[r²SCAN] Au1 Cu4 Tb1 [F-43m, no. 216]: real permittivity ε′ at 633 nm = 5.7, Im(ε) at 633 nm = 12
[r²SCAN] Cu3 P2 Y1 [C2/m, no. 12]: real permittivity ε′ at 633 nm = 7.8, Im(ε) at 633 nm = 18
[r²SCAN] Ca1 Si2 Sr1 Zn2 [P-3m1, no. 164]: real permittivity ε′ at 633 nm = 8.9, Im(ε) at 633 nm = 26
[r²SCAN] Pd8AuGa2 [Immm]: real permittivity ε′ at 633 nm = -9.0, Im(ε) at 633 nm = 21
[r²SCAN] CsCl-type LiHg [Pm-3m]: real permittivity ε′ at 633 nm = -16, Im(ε) at 633 nm = 16
[r²SCAN+rVV10] Sb4 Sr3 Zn2 [C2/m, no. 12]: real permittivity ε′ at 633 nm = 18, Im(ε) at 633 nm = 5.0
[r²SCAN] BaFeAsO [P4/nmm]: real permittivity ε′ at 633 nm = 3.1, Im(ε) at 633 nm = 4.2
[r²SCAN] Ge1 S5 Y6 [C2/m, no. 12]: real permittivity ε′ at 633 nm = 0.12, Im(ε) at 633 nm = 1.8